Simulation summary

Rb2ScO6Cl [#225] / optB88-vdW / volume per atom 12.8 Å³/atom
α-Na2PtO3 [#15], CB electrons / HSE06+SOC / maximum power factor per unit relaxation time (PF/τ) at room temperature 9.9 ×10¹⁰ W/(m K² s) / maximum power factor per unit relaxation time (PF/τ) at 600 K 21 ×10¹⁰ W/(m K² s) / maximum power factor per unit relaxation time (PF/τ) at 900 K 26 ×10¹⁰ W/(m K² s)
Na5IO4Cl2 [#38] / r²SCAN / electron effective mass along [001] 1.9 m_e / electron mass parallel to the a-axis 2.8 m_e
a-HfO2-SiO2-La2O3 (molar ratio 58.4:29.2:12.4) / r2SCAN+rVV10 (remark: a learned potential made the glass; this method failed its lab check; its conductivities tend to be low) / harmonic (Allen-Feldman) thermal conductivity at 600 K 0.792 W/m-K
TiSi(110) (Pnma) on a TeO2(100) (P41212) substrate / r2SCAN+rVV10 / smallest cross-interface atomic separation 1.68 Å / interfacial dipole shift 0.39 eV
strontium zinc fluoride (Sr2ZnF6) [#14] / r²SCAN / occupation n_3d per Zn atom 10 / mean energy of the filled zinc 3d states measured from the valence band edge -2.89 eV / occupation n_2p per F atom 5.8 / mean energy of the filled fluorine 2p states measured from the valence band edge -2.12 eV
Ta2IrPtGaGe [#160], (11-20)-oriented surface / r²SCAN / vacuum work function 4.48 eV
Rb2NaTl3Cl6 [C2/m] / r2SCAN+rVV10 / distance to the convex hull 37 meV atom⁻¹ / cohesive energy 3.17 eV/atom / density ρ 4.53 g cm⁻³ / formation energy E_f calculated with spin–orbit coupling (SOC) -1.645 eV/atom
non-crystalline In0.54Ga0.19Al0.14Sn0.13O1.57 / r2SCAN with HSE06's shift (remark: a learned potential made the glass) / n (λ = 633 nm) 2.018
Nb-Ti-Mo compound NbTi2Mo3 [#38] / HSE / computed bandgap energy 0.00 eV
Mo-Rh compound Mo2Rh [#139] / r²SCAN (remark: metallic, and in good metals electrons carry most of the heat) / electronic thermal conductivity LσT at room temperature (Wiedemann–Franz) 78 W/m-K / bulk modulus divided by modulus of rigidity 3.79 / longitudinal acoustic velocity 5.89 km/s / shear wave velocity 2.60 km/s / average acoustic velocity 2.94 km/s / θ_Debye 355 K / κ_ph,min 1.0 W/m-K
monoclinic NiP2 [C2/c] / MS2 / ΔE_f -0.34 eV/atom [lab value: formation enthalpy -129.3 kJ/mol, or -0.4467 eV/atom (298 K, relative to white phosphorus)]